Computed values

Formula  Symmetry  System  Functional  Result
CePd2Al3  P6/mmm  Si substituting for Al, 5.56% Si  PBEsol  max. atomic spin moment ms 0.334 μB
ScMg8Au6  R-3  -  r²SCAN  average partial charge on scandium by Bader partitioning 1.62 e; average partial charge on magnesium by Bader partitioning 1.55 e; average partial charge on gold by Bader partitioning -2.33 e
2H-AgGaO2  -  -  r²SCAN  highest polar longitudinal optical phonon frequency 687 cm^-1
PdAu2F6  P-1  -  r2SCAN+rVV10  B/G 3.05; longitudinal speed of sound 3.00 km/s; transverse elastic wave velocity vt 1.43 km/s; Debye sound velocity vD 1.61 km/s; Debye temperature (ΘD) 199 K; minimum lattice thermal conductivity 0.56 W/(m·K)